DFT results

When ScMn2B2 [I4/mmm] is calculated with r2SCAN, the unit cell volume (Z = 2) is 109.9 Å³. When SnPtS2Se2 [P3m1, no. 156] is calculated with optB88-vdW, the unit cell volume (6 atoms) is 139.9 Å³.